[r²SCAN + spin-orbit coupling] BiGaNi2Hf2 (space group #122) (remark: The undoped crystal's own electrons and holes change the coefficient by 10 μV/K or more up to 10¹⁹ per cm³ at 600 K and up to 10²⁰ at 900 K, and the second set's often at heavier doping and lower temperature too. Those values, of which some even have their sign reversed, hang on the gap, and on giving electrons and holes the same relaxation time. HSE06 gives these bands a gap of 0.42 eV): undoped Seebeck coefficient (300 K) = -214 μV/K, undoped Seebeck coefficient (600 K) = -111 μV/K, undoped Seebeck coefficient (900 K) = -97 μV/K
[r²SCAN + spin-orbit coupling] ZnCd4Se5 (space group #160) (remark: The undoped crystal's own electrons and holes change the coefficient by 10 μV/K or more up to 10¹⁸ per cm³ at 900 K, and the second set's often at heavier doping and lower temperature too. Those values hang on the gap, and on giving electrons and holes the same relaxation time. r2SCAN usually makes a gap too narrow. HSE06 gives these bands a gap of 1.45 eV): undoped Seebeck coefficient (a, 600 K) = -618 μV/K, undoped Seebeck coefficient (a, 900 K) = -422 μV/K, undoped Seebeck coefficient (c, 600 K) = -801 μV/K, undoped Seebeck coefficient (c, 900 K) = -536 μV/K
[r²SCAN + spin-orbit coupling] BeK4P2 (space group #166): undoped Seebeck coefficient (a, 900 K) = -758 μV/K, undoped Seebeck coefficient (c, 900 K) = -872 μV/K
[r²SCAN + spin-orbit coupling] BiTlTe2 (space group #166) (remark: The undoped crystal's own electrons and holes change the coefficient by 10 μV/K or more up to 10¹⁹ per cm³ at 300 K, up to 10¹⁹ at 600 K and up to 10²⁰ at 900 K, and the second set's often at heavier doping and lower temperature too. Those values, of which some even have their sign reversed, hang on the gap, and on giving electrons and holes the same relaxation time. r2SCAN usually makes a gap too narrow. HSE06 gives these bands a gap of 0.05 eV): undoped Seebeck coefficient (300 K) = 26 μV/K, undoped Seebeck coefficient (600 K) = 0 μV/K, undoped Seebeck coefficient (900 K) = -6 μV/K